DFT results

[CHGNet 0.3.0 (machine-learned potential)] VGe2O6 (space group C2/c): cell volume V = 471.0 Å³, number of atoms in the cell = 36
[r²SCAN] orthorhombic Al4NbRuTi2 (space group Pmmm, no. 47): cell volume V = 123.9 Å³, number of atoms in the cell = 8, volume per atom = 15.48 Å³
[r²SCAN] orthorhombic Cu2Ge3Hf3 (space group Cmcm, no. 63): cell volume V = 523.2 Å³, number of formula units Z = 4, volume per atom = 16.35 Å³
[PBE] TiAl2 (space group Cmmm): cell volume V = 192.1 Å³, number of atoms in the cell = 12, volume per atom = 16.01 Å³
[revTPSS] tetragonal AlKO4Si (space group I-4, no. 82): cell volume V (14 atoms) = 220.6 Å³
[PBEsol] rhombohedral Fe7Mo6 (space group R-3m, no. 166): cell volume V (hexagonal axes) = 484.4 Å³, number of formula units Z = 3
[HSE06] orthorhombic manganese tetraboride (space group Immm, no. 71): cell volume V = 71.81 Å³, number of formula units Z = 2, volume per atom = 7.181 Å³
[r2SCAN+rVV10] trigonal HfPt4Se7Te3 (space group P3m1, no. 156): cell volume V (15 atoms) = 351.6 Å³
[r2SCAN+U] orthorhombic FeKNa2O3 (space group Pnma, no. 62): cell volume V = 411.6 Å³, number of atoms in the cell = 28, volume per atom = 14.70 Å³
[PBEsol] SiGe7 (space group R3): cell volume V (hexagonal axes, 24 atoms) = 493.3 Å³
[PBEsol] orthorhombic Ge4Li4Y3 (space group Immm, no. 71): cell volume V = 400.2 Å³, number of atoms in the cell = 22
[PBEsol] trigonal Bi2La3Sb (space group P-3m1, no. 164): cell volume V = 207.8 Å³, number of formula units Z = 1
[optB88-vdW] TaTi3P2 (space group I4mm): cell volume V (12 atoms) = 178.9 Å³
[r2SCAN+U] CoV2O6 (space group I4/mmm): cell volume V (36 atoms) = 976.7 Å³
[r²SCAN] monoclinic Hf2Li2S6U (space group C2/m, no. 12): cell volume V (22 atoms) = 449.0 Å³, volume per atom = 20.41 Å³
[r²SCAN] orthorhombic NiSn2Y (space group Pnma, no. 62): cell volume V (Z = 12) = 1038 Å³, volume per atom = 21.63 Å³
[rVV10] monoclinic NbSe3TeZr (space group Pm, no. 6): cell volume V (Z = 2) = 305.2 Å³, volume per atom = 25.43 Å³
[r²SCAN] tetragonal BrClF2Sr2 (space group P4mm, no. 99): cell volume V = 125.8 Å³, number of atoms in the cell = 6, volume per atom = 20.97 Å³
[r2SCAN+rVV10] orthorhombic Bi3Er5 (space group Pnma, no. 62): cell volume V = 895.0 Å³, number of atoms in the cell = 32
[vdW-DF2] rhombohedral F6OsRb (space group R-3m, no. 166): cell volume V (hexagonal axes) = 410.1 Å³, number of formula units Z = 3
[MS2] monoclinic BiO12P3Pb3 (space group Cc, no. 9): cell volume V = 1120 Å³, number of atoms in the cell = 76
[r²SCAN] trigonal BCaO5Sb (space group P3121, no. 152): cell volume V = 303.4 Å³, number of atoms in the cell = 24
[HSE06+D3] MgAt2 (space group P42/nmc): cell volume V (Z = 2) = 268.3 Å³, volume per atom = 44.72 Å³
[PBEsol] orthorhombic C4Mo3Nb (space group Fmm2, no. 42): cell volume V (Z = 4) = 334.0 Å³, volume per atom = 10.44 Å³